Calculated properties

AsB3BiSb in #156 | PET-OMat-S (machine-learned potential) | unit cell volume 106.8 Å³ | number of atoms in the cell 6 | volume per atom 17.80 Å³
Hf2Ru in P-3m1 | hybrid DFT (HSE06) | unit cell volume (6 atoms) 110.2 Å³
GaMg2Y3 in #164 | DFT (r2SCAN) | unit cell volume 153.5 Å³ | number of formula units Z 1 | volume per atom 25.58 Å³
Cr3V in #225 | SevenNet-l3i5 (machine-learned potential) | unit cell volume (16 atoms) 191.5 Å³
Li2BeF4 in R-3 | hybrid DFT (HSE06) | cell volume V (hexagonal axes, 126 atoms) 1370 Å³ | volume per atom 10.87 Å³
AsSe in #14 | PET-OMAD-S+D3(BJ) (machine-learned potential) | unit cell volume 716.3 Å³ | number of atoms in the cell 32
alpha-GeTe in #160 | PET-OMAD-S (machine-learned potential) | unit cell volume (hexagonal axes, Z = 3) 156.6 Å³ | volume per atom 26.11 Å³
NiPtTe10 in C2/m | SOGGA | conventional cell volume 642.3 Å³ | number of atoms in the cell 24